| Crystal | Theory | Unit-cell volume (hexagonal axes, 15 atoms) [Å³] |
|---|---|---|
| rhombohedral barium metatitanate | PET-OMat-S (machine-learned potential) | 203.4 |